Simulation summary

Task: estimate the DFT-r2SCAN result for Lu-123 (Ba₂LuCu₃O₇).
Answer: elastic constant C44 55.9 GPa, elastic constant C55 46.3 GPa and elastic constant C66 101 GPa

Q: What does DFT-r2SCAN give for Ni₂Pd₆B (space group Pmmm)?
A: The volume per atom is 13.3 Å3/atom.

Q: What does r2SCAN+rVV10 give for Cs₂RbLaCl₆ (space group C2/m)?
A: The energy above the convex hull is 45 meV per atom, the cohesive energy Ec is 3.98 eV/atom and the theoretical density is 3.11 g/cm3.

Q: What does r2SCAN+rVV10 give for ScTeI₇ (space group P3m1)?
A: The total magnetic moment per atom is 0.00 μ_B/atom.